{"formula": "Pt₃Ga intermetallic", "sg": "P4/mbm", "xc": "r²SCAN", "DOS at the Fermi level (SOC included) [per eV per atom]": 0.56}
{"formula": "Hf2ZrNiPd3As4", "sg": "Pm", "xc": "r²SCAN", "DOS at the Fermi level (SOC included) [per eV per atom]": 0.12}
{"formula": "CaPt₅As (calcium platinum arsenide)", "sg": "R-3", "xc": "r²SCAN", "DOS at the Fermi level (SOC included) [per eV per atom]": 0.56}
{"formula": "VPd4Pt4", "sg": "I4/mmm", "xc": "r²SCAN", "DOS at the Fermi level (SOC included) [per eV per atom]": 1.19}
{"formula": "As1 Co2 La1 Sb1", "sg": "P4/nmm", "xc": "r²SCAN", "DOS at the Fermi level (SOC included) [per eV per atom]": 0.41}
{"formula": "AuAs (gold arsenide)", "sg": "P4₂/mmc", "xc": "r²SCAN", "DOS at the Fermi level (SOC included) [per eV per atom]": 0.16}
{"formula": "Al3 Au2 Hf1 Rh1 Zr2", "sg": "Amm2", "xc": "r²SCAN", "DOS at the Fermi level (SOC included) [per eV per atom]": 0.44}
{"formula": "Mg3Pt4Ga", "sg": "I4/mmm", "xc": "r²SCAN", "DOS at the Fermi level (SOC included) [per eV per atom]": 0.19}
{"formula": "WAl₃ intermetallic", "sg": "C2/m", "xc": "r²SCAN", "DOS at the Fermi level (SOC included) [per eV per atom]": 0.04, "cohesion energy calculated with SO coupling [eV/atom]": 4.78}
{"formula": "Pt12In3Sb", "sg": "P4/mmm", "xc": "r²SCAN", "DOS at the Fermi level (SOC included) [per eV per atom]": 0.44}
{"formula": "Ca₂IrAgN (calcium iridium silver nitride)", "sg": "P4/mmm", "xc": "r²SCAN", "DOS at the Fermi level (SOC included) [per eV per atom]": 0.35}
{"formula": "Hf₃Ni₂Pd₂P₄ (hafnium nickel palladium phosphide)", "sg": "Pm", "xc": "r²SCAN", "DOS at the Fermi level (SOC included) [per eV per atom]": 0.14}
{"formula": "Sr₂Pd₅Cu₂Bi intermetallic", "sg": "P4/mbm", "xc": "r²SCAN", "DOS at the Fermi level (SOC included) [per eV per atom]": 0.20}
{"formula": "K3BaAc2O6", "sg": "C2/m", "xc": "r²SCAN", "DOS at the Fermi level (SOC included) [per eV per atom]": 0.53}
{"formula": "La₂IrS₅ (lanthanum iridium sulfide)", "sg": "Pbam", "xc": "r²SCAN", "DOS at the Fermi level (SOC included) [per eV per atom]": 0.60, "cohesion energy calculated with SO coupling [eV/atom]": 5.26}
{"formula": "Pt₉AuSn₂ intermetallic", "sg": "P4/mmm", "xc": "r²SCAN", "DOS at the Fermi level (SOC included) [per eV per atom]": 0.70}
{"formula": "Ni2CoTe2", "sg": "Ibam", "xc": "r²SCAN", "DOS at the Fermi level (SOC included) [per eV per atom]": 0.46}
{"formula": "TiSb₂ (titanium antimonide)", "sg": "I4/mcm", "xc": "r²SCAN", "DOS at the Fermi level (SOC included) [per eV per atom]": 0.19}
{"formula": "Sc2TaNbGe2", "sg": "P-4m2", "xc": "r²SCAN", "DOS at the Fermi level (SOC included) [per eV per atom]": 0.45}
{"formula": "Ti₂TaCo₃ intermetallic", "sg": "P4/mmm", "xc": "r²SCAN", "DOS at the Fermi level (SOC included) [per eV per atom]": 0.60, "cohesion energy calculated with SO coupling [eV/atom]": 5.45}
{"formula": "CoPt₂Al₄ intermetallic", "sg": "R-3m", "xc": "r²SCAN", "DOS at the Fermi level (SOC included) [per eV per atom]": 0.19, "cohesion energy calculated with SO coupling [eV/atom]": 5.10}
{"formula": "LaIr3Si2", "sg": "Imma", "xc": "r²SCAN", "DOS at the Fermi level (SOC included) [per eV per atom]": 0.22, "cohesion energy calculated with SO coupling [eV/atom]": 6.40}
{"formula": "HfNiRhCu intermetallic", "sg": "Pmmm", "xc": "r²SCAN", "DOS at the Fermi level (SOC included) [per eV per atom]": 0.23, "cohesion energy calculated with SO coupling [eV/atom]": 5.50}
{"formula": "La₃MnBi₅ intermetallic", "sg": "P6₃/mcm", "xc": "r²SCAN+rVV10", "DOS at the Fermi level (SOC included) [per eV per atom]": 0.43}
{"formula": "HfFePdAl intermetallic", "sg": "F-43m", "xc": "r²SCAN", "DOS at the Fermi level (SOC included) [per eV per atom]": 0.46}
{"formula": "NaSnS₂ (sodium tin sulfide)", "sg": "R-3m", "xc": "r²SCAN", "DOS at the Fermi level (SOC included) [per eV per atom]": 0.58}
{"formula": "HfCoRhAl", "sg": "F-43m", "xc": "r²SCAN", "DOS at the Fermi level (SOC included) [per eV per atom]": 0.28, "cohesion energy calculated with SO coupling [eV/atom]": 5.70}
{"formula": "Cu₂HfIn intermetallic", "sg": "P6₃/mmc", "xc": "r²SCAN", "DOS at the Fermi level (SOC included) [per eV per atom]": 0.31}
{"formula": "BiIn2MoO8", "sg": "Cmmm", "xc": "r²SCAN", "DOS at the Fermi level (SOC included) [per eV per atom]": 0.12}
{"formula": "BaPtIn₄ intermetallic", "sg": "Cmcm", "xc": "r²SCAN", "DOS at the Fermi level (SOC included) [per eV per atom]": 0.35}
{"formula": "YTaPd6", "sg": "P4/mmm", "xc": "r²SCAN", "DOS at the Fermi level (SOC included) [per eV per atom]": 0.35}
{"formula": "YRhAu₂ intermetallic", "sg": "P4/mmm", "xc": "r²SCAN", "DOS at the Fermi level (SOC included) [per eV per atom]": 0.14}